Crystal	Symmetry	System	Theory	Remark	E$_{sol}$ relative to the pure solute element [eV]
CoFe2Se4	C2/m	dilute In solute	DFT-r2SCAN	it replaces Fe; with a chemical potential of -0.56 eV for the replaced atom	-0.33